Calculated properties

Compound & Symmetry & Method & ρ [g cm⁻³] & Crystal binding energy relative to isolated atoms [eV/atom] & Total density of states (TDOS) at E$_F$ [per eV per atom] \\
\hline
cubic intermetallic BaAcTl$_2$ & #225 & r²SCAN+rVV10 & 8.94 & 3.18 & 0.91 \\